{"formula": "double perovskite Ca₂LuNbO₆", "xc": "GW (G0W0@r²SCAN)", "renormalisation factor Z at the conduction-band minimum": 0.80}